r²SCAN+rVV10 run on K4NaCuO3 [Immm] finished: cell volume (Z = 2) = 354.6 Å³, volume per atom = 19.70 Å³
DFT (PBEsol) run on NiCu2Zn [P4/mmm] finished: unit cell volume = 45.74 Å³, number of formula units Z = 1, volume per atom = 11.43 Å³
r2SCAN meta-GGA run on TiCo2Mn [Fm-3m] (remark: doubtful) finished: unit cell volume (16 atoms) = 200.1 Å³
HSE06 hybrid DFT run on Cd5S2SeTe2 [Cm] finished: unit cell volume = 597.1 Å³, number of atoms in the cell = 20
HSE06 hybrid DFT run on ScB6As7 [R3] finished: unit cell volume (hexagonal axes, Z = 3) = 641.5 Å³
r2SCAN meta-GGA run on SrPd2H3 [I4/mmm] finished: conventional cell volume (12 atoms) = 142.4 Å³, volume per atom = 11.87 Å³
MACE-MPA-0 (machine-learned potential) run on wurtzite GaN [P63mc] finished: cell volume V (Z = 2) = 46.70 Å³
optPBE-vdW run on CsRbAu2H6 [I-4m2] finished: unit-cell volume = 362.4 Å³, number of formula units Z = 2